DFT results

Formula & Space group & Theory & ρλ product along the least favorable axis [×10⁻¹⁶ Ω m²] \\
\hline
Sr₂Ge₂Si & C2/m & r2SCAN & 79.6 \\
Hf₃Pd₁₂Ag & P4/mmm & r2SCAN & 41.0 \\